Calculated properties

SrAg2AuBr8 [P2/m, no. 10] by r2SCAN+rVV10 => Ag-projected spin moment magnitude from a calculation with spin-orbit coupling 0.15 μ_B, total spin mag. moment incl. SO coupling 0.99 μB per formula unit
praseodymium orthoaluminate [R-3c, no. 167], temperature: 300 by HSE => c-axis lattice thermal conductivity at 300 K from the Boltzmann transport equation with HSE06 9.93 W/m·K
C12H6F6N2O [C2/c, no. 15] by r2SCAN+rVV10 => electric field gradient Vzz at O 17.5 ×10²¹ V/m², ηQ(O) 0.67, abs(CQ) for O 10.8 MHz, highest pure quadrupole resonance frequency of oxygen 3.03 MHz, electric field gradient Vzz at N -9.16 ×10²¹ V/m², ηQ(N) 0.12
CdAlSbS [R3m, no. 160] by r²SCAN => electron-phonon coupling strength calculated with r2SCAN at a hole concentration of 0.1 per atom 0.47, r2SCAN ωln for hole doping of 0.1 per atom 10.8 meV, superconducting critical temperature Tc at a hole doping of 0.1 per atom (anisotropic theory, r2SCAN) 0.9 K, superconducting critical temperature Tc at a hole concentration of 0.1 per atom in r2SCAN 0.9 K